formula  space group  system  method  remark  result
defect chalcopyrite ZnAl2Se4  -  small electron polaron  r2SCAN meta-GGA  no self-trapped carrier was found  trapping energy 0.00 eV
Ca2VO4Cl  Pbcm  small electron polaron  r2SCAN meta-GGA  -  trapping energy 1.01 eV; level below conduction band 2.10 eV; distortion energy 1.09 eV; hopping barrier 0.33 eV
CsLiHgS2  Cmme  small electron polaron  r2SCAN+rVV10  -  trapping energy 0.42 eV; level below conduction band 1.44 eV; distortion energy 1.02 eV; hopping barrier 0.06 eV
AsSF  P21/m  self-trapped electron  r2SCAN+rVV10  -  trapping energy 0.60 eV; level below conduction band 2.18 eV; distortion energy 1.58 eV